Computed values

| formula | space group | functional | volume of the unit cell [Å³] | number of atoms in the cell |
|---|---|---|---|---|
| Ta3Mo5 | Imm2 | PBEsol | 257.2 | 16 |